Calculated properties

DFT-r2SCAN gives BeHgGe2As4 (space group I-42m) a mass per unit volume of 6.08 g/cm³, an E_compound − E_competing phases of 67 meV/atom, a cohesive energy of 3.02 eV atom⁻¹ and a Fermi-level density of states of 0.03 per eV per atom.
r²SCAN+rVV10 gives non-crystalline GeSbSeS (atomic ratio Ge:Sb:Se:S = 12:22:13:53) (remark: a learned potential made the glass) a dens. of 3.70 g/cm³.
r²SCAN+rVV10 predicts that V5Se6 (space group P-31m) has a mass per unit volume of 5.84 g/cm³, an E_compound − E_competing phases of 9 meV/atom and a cohesive energy of 4.77 eV atom⁻¹.
r²SCAN+rVV10 gives amorphous Ge24As7Se40Te29 (remark: a learned potential made the glass) a dens. of 4.72 g/cm³.
r²SCAN+rVV10 predicts that BaLaBiBeS₅ (space group P2₁2₁2₁) has a mass per unit volume of 5.20 g/cm³ and a cohesive energy of 4.81 eV atom⁻¹.
DFT-r2SCAN gives Ba₄Pd (space group P2/m) a mass per unit volume of 3.98 g/cm³, an E_compound − E_competing phases of -13 meV/atom, a cohesive energy of 2.75 eV atom⁻¹ and a Fermi-level density of states of 0.47 per eV per atom.
DFT-r2SCAN gives PbAl2O4 (space group Ama2) a mass per unit volume of 5.42 g/cm³, an E_compound − E_competing phases of 6 meV/atom and a cohesive energy of 5.77 eV atom⁻¹. Measurements on PbAl2O4 (P21) find a density of 5.64 g/cm³.
DFT-r2SCAN gives WGa (space group C2/m) a mass per unit volume of 11.58 g/cm³, an E_compound − E_competing phases of 74 meV/atom, a cohesive energy of 5.39 eV atom⁻¹ and a Fermi-level density of states of 0.23 per eV per atom.
DFT-r2SCAN predicts that Ga₂In₂N₃As (space group Cm) has a mass per unit volume of 6.312 g/cm³, a mean NN distance of 2.095 angstrom, an a-axis lattice constant of 13.18 angstrom, a lattice parameter b of 3.452 angstrom, a lattice constant c of 6.307 angstrom and a conventional-cell β of 116.9 degrees.
r²SCAN+rVV10 gives NaCu(CO₃)(SO₄) (space group P2₁) a mass per unit volume of 2.73 g/cm³, an E_compound − E_competing phases of 92 meV/atom and a cohesive energy of 4.64 eV atom⁻¹.
DFT-r2SCAN predicts that Ga₂CS (space group I4̄2d) (-1.2% biaxial strain in the (100) plane) has a mass per unit volume of 4.895 g/cm³ and an out-of-plane strain normal to (100) of 1.065 %.
DFT-r2SCAN gives CsCe(CN₂)₂ (space group C2/c) a mass per unit volume of 3.70 g/cm³, an E_compound − E_competing phases of -45 meV/atom and a cohesive energy of 5.71 eV atom⁻¹.